Within LDA, NbRuCoGa [F-43m, cubic] (on the lattice of NbRuCoAl) is found to have a net moment of 0.17 μB/atom. Within r2SCAN, VIrSi [P-6m2, hexagonal] is found to have a bulk modulus of 212 GPa. K3Ac2PuS6 [C2/m, monoclinic] was studied in r²SCAN+rVV10, where its calculated least direct gap equals 1.04 eV and its calculated band gap with spin-orbit coupling equals 0.88 eV. Within r²SCAN+U, FeIn2TiO6 [P1, triclinic] (remark: Some of its fitted couplings may be false, so none of these values can be relied on) is found to have a Neel temperature of 2.5 K, a mean field temperature of 3.4 K, a Curie Weiss temperature of -1.0 K, a magnon bandwidth of 0.61 meV, a fastest magnon speed of 0.25 km/s and a slowest magnon speed of 0.06 km/s.